1. Zn8In8SbP7S8 in P1, gap: HSE06, wavelength: 589, thickness: 500: r2SCAN with independent particles and HSE06's gap, where absorption reaches 1 per μm photon energy at which the absorption coefficient reaches 1 μm⁻¹ 1.58 eV